Simulation summary

r2SCAN gives Mn5Ga2Si (I4/mmm) a net magnetisation of 0.00 μB per formula unit. r²SCAN+U+rVV10 gives Cs$_{2}$VCl$_{6}$ (I4/mmm, no. 139) (remark: the magnetic order is undecided) a total magnetic moment per formula unit of 1.00 μB. r²SCAN+rVV10 predicts that Ba$_{2}$Sr$_{4}$Bi$_{3}$F$_{2}$ (I4/mmm, no. 139) has a magnetic moment per formula unit of 0.65 μB. r2SCAN gives AgPd2S3 (P-3m1) a magnetic moment of 0.00 μB/formula unit. r²SCAN+U gives Bi$_{2}$CoO$_{6}$ (P4$_{2}$/mnm, no. 136) a magnetic moment of 0.00 μB/formula unit. HSEsol predicts that Al$_{2}$TeS$_{2}$ (Cmc2$_{1}$, no. 36) has a total spin moment of 0.00 μB/formula unit. PBE gives Pd$_{5}$HgSe (P4/mmm, no. 123) a magnetic moment per formula unit of 0.00 μB. r2SCAN predicts that Pd5As (C2/m) has a total magnetic moment per formula unit of 0.00 μB.